Simulation summary

Crystal & Space group & Functional & Result \\
\hline
K3NiGe5 & R32 & r²SCAN & volume of the conventional unit cell (hexagonal axes) 721.4 Å³; number of formula units Z 3; volume per atom 26.72 Å³ \\
V-W-Cr compound V₃WCr₂ & P4/mmm, tetragonal & r²SCAN & unit-cell volume (6 atoms) 80.04 Å³; volume per atom 13.34 Å³ \\
PdAuTe₄ (palladium gold telluride) & P2/m, monoclinic & r²SCAN+rVV10 & volume of the unit cell (6 atoms) 155.3 Å³; volume per atom 25.88 Å³ \\
CaMgPH & P4/nmm, tetragonal & r²SCAN & cell volume (8 atoms) 139.9 Å³ \\
Cu₂HfTe₃ (copper hafnium telluride) & P2₁/m, monoclinic & PBEsol & volume of the conventional unit cell 283.5 Å³; number of atoms in the cell 12; volume per atom 23.63 Å³ \\
Cu₂MnTe₂ (copper manganese telluride) & P-3m1, trigonal & r²SCAN & cell volume 106.5 Å³; number of formula units Z 1 \\
La₂OSe₂ & P2₁/c, monoclinic & HSE06 & unit cell volume (Z = 4) 492.4 Å³ \\
Sb2Se2Te & R3m & PBE+D3(BJ) & volume of the unit cell (hexagonal axes) 417.8 Å³; number of formula units Z 3 \\
δ-AlO(OH) & Pmn2₁, orthorhombic & r²SCAN & cell volume (Z = 2) 56.24 Å³ \\
Ru-Co compound RuCo & P3m1, trigonal & MACE-MPA-0 (machine-learned potential) & unit cell volume (Z = 5) 125.9 Å³ \\
Ru-Bi compound RuBi & Pnma, orthorhombic & SevenNet-0 (machine-learned potential) & conventional cell volume (Z = 4) 163.7 Å³ \\
CsLiWO₄ (cesium lithium tungsten oxide) & I-4, tetragonal & r²SCAN & unit cell volume (14 atoms) 289.3 Å³ \\
Ge₂STe & R3m, rhombohedral & MACE-MPA-0 (machine-learned potential) & unit cell volume (hexagonal axes, 12 atoms) 296.5 Å³ \\
orthorhombic SiS2 & Ibam & r²SCAN+D3(BJ) & conventional cell volume 291.2 Å³; number of atoms in the cell 12 \\
Mn-Co-Ni compound Mn₆Co₅Ni & Immm, orthorhombic & MEAM (force field) & unit cell volume (24 atoms) 273.7 Å³; volume per atom 11.40 Å³ \\
K₃P (potassium phosphide) & P-3c1, trigonal & HSEsol & unit cell volume 814.6 Å³; number of formula units Z 6 \\
Ca₂LaSe (calcium lanthanum selenide) & P4/nmm, tetragonal & r²SCAN & cell volume V (8 atoms) 287.5 Å³ \\
Lu₂Mg₃O₆ (lutetium magnesium oxide) & C2/m, monoclinic & PBE0 & volume of the conventional unit cell 261.1 Å³; number of atoms in the cell 22 \\
LiAl(PO₄)(OH) & P-1, triclinic & r²SCAN+D4 & volume of the unit cell (18 atoms) 159.1 Å³ \\
SrCa2LaNi & P4/mmm & MS-B86bl & unit cell volume (Z = 1) 187.2 Å³ \\
Ca₂GdYLi₄Pb₄ & C2/m, monoclinic & PET-OMat-S (machine-learned potential) & unit cell volume (24 atoms) 614.5 Å³ \\
silver subfluoride (Ag2F) & P-3m1 & MACE-MPA-0 (machine-learned potential) & volume of the conventional unit cell (Z = 1) 46.14 Å³; volume per atom 15.38 Å³ \\
Ca-Mg-In compound Ca₃MgIn₄ & P4/mmm, tetragonal & MACE-MPA-0 (machine-learned potential) & conventional cell volume (Z = 1) 221.3 Å³; volume per atom 27.66 Å³ \\
Nb₂Ti₂Se₅Te₃ & Pm, monoclinic & r²SCAN+D3(BJ) & unit cell volume 290.4 Å³; number of formula units Z 1 \\
MoF3 & R-3c & r²SCAN+U & unit-cell volume (hexagonal axes, 24 atoms) 340.6 Å³; volume per atom 14.19 Å³ \\
SrH₂ (strontium hydride) & Fm-3m, cubic & HSE06 & volume of the unit cell (12 atoms) 201.0 Å³ \\
BiTa2O6 & P4/mmm & PBEsol & cell volume V (9 atoms) 124.2 Å³; volume per atom 13.80 Å³ \\
Sc-Na-Sn compound ScNaSn & F-43m, cubic & PBE & unit-cell volume 312.4 Å³; number of formula units Z 4 \\
rutile TiO2 & P42/mnm & MACE-MPA-0 (machine-learned potential) & cell volume V 64.08 Å³; number of atoms in the cell 6; volume per atom 10.68 Å³ \\
MoSeS & P-3m1, trigonal & r²SCAN+D4 & volume of the conventional unit cell 117.9 Å³; number of atoms in the cell 6 \\
Na₂CdSiS₃Te & Cm, monoclinic & r²SCAN+SOC & volume of the unit cell 404.8 Å³; number of formula units Z 2; volume per atom 25.30 Å³ \\
CoSi₂O₅ & Pc, monoclinic & r²SCAN+U & volume of the conventional unit cell (Z = 8) 867.2 Å³ \\